Computed values

Calculations on L12 HfPt₃ in Pm3̄m with PBEsol yield a unit cell volume of 63.32 Å³ and a number of atoms in the cell of 4.